crystal  space group  functional  remark  result
C$_4$H$_4$CdCl$_2$N$_6$  C2/c  HSE  -  calculated bandgap energy 5.46 eV
CN$_3$Ta$_4$  P2/m  r²SCAN  -  crystallographic density D$_x$ 15.10 g/cm3; avg. NN distance r$_{NN}$ 2.201 Å; cell parameter a 5.164 Å; lattice constant b 2.985 Å; c lattice constant 5.547 Å; β (conventional cell) 90.04 °
MnZn  P4/nmm  r²SCAN  -  D(E$_F$) 0.40 per eV per atom
F$_3$Ge$_3$O$_4$P  P1  r²SCAN  without LO-TO splitting  highest-frequency Γ mode without LO–TO splitting 1061 1/cm